Simulation summary

Within r²SCAN, MgPm in Pm-3m is found to have a modulus of elasticity in shear of 23 GPa and a Young's modulus (Y) of 58 GPa. C3H9SBr in P21/m was studied in r2SCAN+rVV10, where its modulus of elasticity in shear equals 5.0 GPa, its Young's modulus (Y) equals 13.1 GPa, its Poisson's ratio ν equals 0.32, its mass density equals 1.81 g/cm³, its B equals 11.4 GPa and its elastic anisotropy index Aᵁ equals 4.2. Sb3SiZr2 in P-4m2 was studied in r²SCAN, where its modulus of elasticity in shear equals 62.0 GPa, its Young's modulus (Y) equals 154 GPa, its Poisson's ratio ν equals 0.24, its mass density equals 7.18 g/cm³, its B equals 101 GPa and its elastic anisotropy index Aᵁ equals 0.42. MgB2C2 in Cmce was studied in r²SCAN, where its modulus of elasticity in shear equals 112 GPa and its Young's modulus (Y) equals 274 GPa. B4Ta3Ti in Pmm2 was studied in r²SCAN, where its modulus of elasticity in shear equals 222 GPa, its Young's modulus (Y) equals 527 GPa, its Poisson's ratio ν equals 0.19, its mass density equals 11.9 g/cm³, its B equals 280 GPa and its elastic anisotropy index Aᵁ equals 0.09. (VO)3(AsO4)2·2H2O in P-1 was studied in r2SCAN+U, where its modulus of elasticity in shear equals 49.9 GPa, its Young's modulus (Y) equals 124 GPa, its Poisson's ratio ν equals 0.24, its mass density equals 3.66 g/cm³, its B equals 74.2 GPa and its elastic anisotropy index Aᵁ equals 0.71. Within r2SCAN+rVV10, Li9Pd3Sr in C2/m is found to have a modulus of elasticity in shear of 14 GPa and a Young's modulus (Y) of 38 GPa. GdFe4Al8 in I4/mmm was studied in r²SCAN, where its modulus of elasticity in shear equals 89.1 GPa, its Young's modulus (Y) equals 214 GPa, its Poisson's ratio ν equals 0.20, its mass density equals 5.19 g/cm³, its B equals 118 GPa and its elastic anisotropy index Aᵁ equals 0.28.